Calculations on SrPd2Pt2Ag (Imm2, orthorhombic) with WC (remark: doubtful: it includes the strain energy of another functional's geometry) yield an energy of mixing from SrPd4Ag and SrPt4Ag in the F-43m structure of -2.876 meV/atom.